Computed values

1. RhPt4Cu5 [P-1]: DFT (r2SCAN) nearest neighbours (Pt–Cu) 2.61 Å, nearest neighbours (Rh–Cu) 2.65 Å
2. largely disordered La3Cr deposited on a-HfO2, interfacial oxygen 7 nm⁻²: r²SCAN with HSE06 band edges (remark: a learned potential made the glass; doubtful) hole barrier 4.582 eV
3. La2TaNb(PO4)4(SO4)2 [P1]: HSEsol calculated band gap 4.28 eV
4. PbRuO3 [P21/m], at 4 GPa: r²SCAN+D3(BJ) (remark: doubtful) mean electron effective mass 2.78 m_e